Calculations on AgMgCl4 (#14) with r²SCAN+rVV10 yield a magnetic moment per atom of 0.00 Bohr magnetons per atom.
With r²SCAN with spin–orbit coupling, we obtain for NaSr2SbBr8 (P2/m) a valence-band spin splitting Δ_v of 0.00 meV, a k-linear spin-splitting coefficient of the valence band of 0.00 eV Å, an energy separation of the spin-split conduction bands of 0.00 meV and a conduction band spin splitting parameter α_c of 0.00 eV Å.
Calculations on WPd2Cu (#69) with MACE-MPA-0 (machine-learned potential) yield a C44 of 116.3 GPa, a highest zone-center phonon frequency of the computed cell of 223.7 1/cm, a VRH Poisson's ratio of 0.319, a polycrystalline longitudinal sound velocity of 4.938 km s⁻¹, a transverse wave speed c_T in a polycrystalline solid of 2.548 km s⁻¹ and a Debye temperature from elastic constants of 349.7 K.
Calculations on In3SbSe2 (#139) (+0.8% uniaxial strain parallel to [110]) with PBEsol yield a lowest q = 0 optical phonon frequency ν_opt (minus sign if imaginary) of 24.74 1/cm.
Calculations on Ca3Ag5Ga6 (#71) with r2SCAN yield a N_3d(E_F) of Ca in states/(eV·Ca atom) of 0.39, a N_4d(E_F) of Ag in states/(eV·Ag atom) of 0.055, a N_4s(E_F) of Ga in states/(eV·Ga atom) of 0.053 and a N_4p(E_F) of Ga in states/(eV·Ga atom) of 0.37.
Calculations on TaRuCu3Pt (#160) with MACE-MPA-0 (machine-learned potential) (remark: doubtful: the cell and its end members may not have kept one structure) yield an energy of mixing ΔE_mix (reference states: TaRuCu4 and TaRuPt4, both in space group F-43m) of -55.85 meV atom⁻¹.
Calculations on C18H10I2N2 (#14) with r²SCAN+D3(BJ) yield an E_f of -0.03 eV atom⁻¹.
Calculations on Ba4Pd2HfO8 (#71) with HSE06 yield a magnetic moment per atom of 0.00 Bohr magnetons per atom.
With r²SCAN+rVV10, we obtain for ordered Mg0.25Hg0.25Cd0.5Se (110) (#121) a surface energy per unit area of 0.47 J/m^2.
With HISS, we obtain for W9Sn2Pt16 (#5) (dopants far apart) an average DOS within approximately ±0.4 eV of the Fermi level of 0.446 states/eV per atom.
Calculations on Cs3SO4F (#215) with PBEsol yield an E_f of -2.12 eV atom⁻¹.
With r2SCAN, we obtain for Sr2Au6Si (#225) a mean Sr Bader volume of 17.4 Å3, a mean Au Bader volume of 24.8 Å3 and a mean Si Bader volume of 11.0 Å3.
With r²SCAN+rVV10 and r²SCAN, we obtain for Ba2LaInSe5 (#36) a C11 of 85.8 GPa, a C12 of 25.0 GPa, a C13 of 31.8 GPa, a C22 of 47.5 GPa, a C23 of 27.3 GPa and a C33 of 53.7 GPa.
Calculations on CsBaInF6 (#74) with r2SCAN yield a VB1–VB2 splitting of 0.14 eV.
Calculations on La2PdSn2 (C2/m) with r2SCAN yield a Bader partial charge averaged over La sites of 1.42 e, a Bader partial charge averaged over Pd sites of -1.06 e and a Bader partial charge averaged over Sn sites of -0.89 e.
Calculations on electron transport in NaSr3BiO6 (#167) with r²SCAN with spin–orbit coupling yield a thermopower at 900 K for a doping level of 1e+18 cm⁻³ of -550 μV/K, a thermopower at 900 K for a doping level of 1e+19 cm⁻³ of -353 μV/K, a thermopower at 900 K for a doping level of 1e+20 cm⁻³ of -170 μV/K and a thermopower at 900 K for a doping level of 1e+21 cm⁻³ of -47 μV/K.
With r²SCAN+rVV10, we obtain for a single manganese impurity atom in La3TiBi5 (#193) (remark: it replaces Ti; with a chemical potential of -0.76 eV for the replaced atom) a dissolution energy from the elemental solute of 0.23 eV.
Calculations on CuMg4O5 (#12) with r²SCAN shifted to the HSE06 gap yield a n at 589 nm along the indicatrix axis 37° from the crystallographic c axis of 1.72, a n(589 nm) at 30° from the a axis of 1.83 and a refractive index n along [010] at λ = 589 nm of 2.15.
With HSE06, we obtain for the F_{S} defect in AgInSeS (#9) a (+/0) charge transition level above the VBM of 1.21 eV and a (+/0) charge transition level below the CBM of 0.01 eV.
Calculations on NiPt5 (#65) with r2SCAN yield a magnitude of m_s(Ni) with SOC of 1.16 Bohr magnetons.
Calculations on 2H-AlP with r2SCAN yield an avg. on-site spring constant k of Al of 179 N/m and an avg. on-site spring constant k of P of 198 N/m.
Calculations on Sc6Co5Pt (#65) with r2SCAN yield an intraband plasma frequency of 4.28 eV, an rms band velocity at the Fermi level of 5.66 ×10⁵ m/s, a ρλ of 15.8 ×10⁻¹⁶ Ω m², a min. plasma freq. of 4.16 eV, an ω_p,max of 4.42 eV and a ρ × λ (best axis) of 14.9 ×10⁻¹⁶ Ω m².
With HSE06, we obtain for BaAg2TiS4 (#23) a calculated E_g of 1.26 eV.
Calculations on Na4B2O5 (C2/c) with r2SCAN yield a hydrostatic pressure coefficient of the energy gap of 109 meV/GPa, a calculated hydrostatic deformation potential of the gap (dE_g/dlnV) of -5.68 eV, a calculated derivative of the smallest direct gap with respect to ln V of -5.79 eV and a B of 52.2 GPa.